With r2SCAN+rVV10, we obtain for BaAu2S2 (space group I4/mmm) (remark: doubtful: it includes the strain energy of another functional's geometry) an E_f of -0.81 eV atom⁻¹.
Calculations on Hf2Al5 (space group Cmcm) with r²SCAN yield an E_f of -0.44 eV atom⁻¹.
With r2SCAN+U, we obtain for LiMnFe2O4 (space group P1) an E_f of -1.80 eV atom⁻¹.
Calculations on Ba2BiTaO6 (space group P4/mmm) with LAK (remark: doubtful: it includes the strain energy of another functional's geometry) yield an E_f of -2.65 eV atom⁻¹.
Calculations on CuSe2Br (space group P21/c) with HSE06+D3 yield an E_f of -0.23 eV atom⁻¹.
With r²SCAN, we obtain for Ba2ZnTeO6 (space group Fm-3m) an E_f of -2.21 eV atom⁻¹.
Calculations on LiGa2Al2 (space group I4/mmm) with PBEsol yield an E_f of -0.11 eV atom⁻¹.
Calculations on Rb2MnCl4 (space group I4/mmm) with PBE yield an E_f of -1.65 eV atom⁻¹.
With r²SCAN, we obtain for SiP3 (space group Im-3) an E_f of 0.12 eV atom⁻¹.
With PBEsol, we obtain for PdIn2Te3 (space group R-3m) an E_f of -0.26 eV atom⁻¹.
Calculations on TcO2·2H2O (space group C2/c) with r²SCAN yield an E_f of -1.17 eV atom⁻¹.
With PBE, we obtain for Zr2CN (space group R3m) an E_f of -0.95 eV atom⁻¹.
Calculations on TiMoCu2 (space group Pmmm) with PET-OMat-S (machine-learned potential) yield an E_f of 0.07 eV atom⁻¹.
Calculations on AlIn2P2As (space group I-4m2) with PBE yield an E_f of -0.35 eV atom⁻¹.
With r2SCAN+D4, we obtain for LiI3 (space group P-62m) an E_f of -0.58 eV atom⁻¹.
Calculations on AuAgIn (space group F-43m) with PET-OMat-S (machine-learned potential) yield an E_f of -0.10 eV atom⁻¹.